[HSE06 hybrid DFT] Br₆Fr₂MoNa (space group Fm3̄m): calculated band gap = 3.09 eV